| formula | space group | method | remark | Em(V_O) along the lowest-barrier path (HSE06) [eV] |
|---|---|---|---|---|
| magnesium cobalt oxide (Mg₇Co₂O₉) | I4/mmm, No. 139 | a search for hops corrected in HSE06 (with a learned potential, which alone relaxed some or all structures) | here with no correction for the supercell's size | 2.16 |